Within HSE06, triclinic CsMo₄O₂₈P₇ in P-1 is found to have a calculated VBM–CBM gap of 3.23 eV.